compound; symmetry; method; result
La4FeIn; Immm; DFT (r2SCAN); cell volume (24 atoms) 728.6 Å³
TaTiMoPd intermetallic; P4mm, tetragonal; PET-OMat-S (machine-learned potential); cell volume (4 atoms) 65.48 Å³
InGaO3; R3c; MACE-MPA-0 (machine-learned potential); "cell volume (hexagonal axes) 342.9 Å³; number of formula units Z 6"
C8H6BrN; P-1, triclinic; r2SCAN+rVV10; "cell volume 361.6 Å³; number of atoms in the cell 32; volume per atom 11.30 Å³"